* Li2CdGeS4 (Pmn21): DFT (r2SCAN) volumetric mass density 3.18 g/cm3, energy above the convex hull of competing phases -11 meV atom⁻¹, cohesive energy 3.49 eV per atom
* lutetium(III) oxide (#167), spin polarization neglected: r²SCAN+U volumetric mass density 9.72 g/cm3 [measured: Lu2O3 (Ia-3): density 9.41 g/cm³]
* K4SeS (I41/amd): DFT (r2SCAN) volumetric mass density 2.07 g/cm3, energy above the convex hull of competing phases 2 meV atom⁻¹, cohesive energy 2.76 eV per atom
* dicalcium lead tetraoxide (#55): DFT-PBE volumetric mass density 5.85 g/cm3, energy above the convex hull of competing phases -55 meV atom⁻¹, cohesive energy 4.88 eV per atom
* GdIr5 (#216): DFT (r2SCAN) volumetric mass density 18.40 g/cm3, cohesive energy 6.62 eV per atom
* AuKSb (#194): r²SCAN+rVV10 volumetric mass density 6.37 g/cm3, cohesive energy 2.91 eV per atom, electronic DOS g(EF) 0.555 per eV per atom
* F6NaRbZr (#129): DFT-PBEsol volumetric mass density 3.21 g/cm3
* titanite-type CaGe2O5 (#15): DFT (r2SCAN) volumetric mass density 4.83 g/cm3, energy above the convex hull of competing phases -10 meV atom⁻¹, cohesive energy 5.29 eV per atom [measured: CaGe2O5 (phase not stated): density 4.86 g/cm³]
* Br6Li2Zr (#70): DFT (r2SCAN) volumetric mass density 3.81 g/cm3, energy above the convex hull of competing phases 5 meV atom⁻¹, cohesive energy 3.55 eV per atom
* FeOCl·H2O (P21): DFT (r2SCAN) volumetric mass density 2.49 g/cm3, energy above the convex hull of competing phases 54 meV atom⁻¹, cohesive energy 3.91 eV per atom
* VW3 (#225): DFT-PBEsol volumetric mass density 16.66 g/cm3, mean NN distance 2.692 Å, cell length a 6.216 Å, average distance d_avg from V to the 8 nearest atoms 2.692 Å, average distance d_avg from W to the 8 nearest atoms 2.692 Å
* F4KMo (#4): DFT (r2SCAN) volumetric mass density 3.70 g/cm3, energy above the convex hull of competing phases 49 meV atom⁻¹, cohesive energy 4.43 eV per atom